Computed values

formula  symmetry  system  theory  calculated direct band gap [eV]
Ga3PSb2  Imm2  -  r2SCAN+D3(BJ)  0.506
ordered In₀.₂Sc₀.₂Al₀.₆N  R3m, #160  -  PBE0  3.385
LiScO₂  I4₁/amd, #141  using the LiAlO₂ cell parameters  B3PW91  5.662
C₃₀H₃₂N₂O₂  P1̄, #2  at 4 gigapascals  DD-RSH-CAM  2.049
KAg2PCl6  R3  -  M06-HF  9.425
LiAgB₂S₄  I4̄, #82  applied [110]–[001] shear of +1.12%  PBEsol+D3(BJ)  2.535
Ga₄SnSb₂Se  I4̄2m, #121  -  r²SCAN  0.267
CaSnCl₄  C2/m, #12  ε_biax = +1.2% in the (100) plane  r2SCAN+rVV10  3.309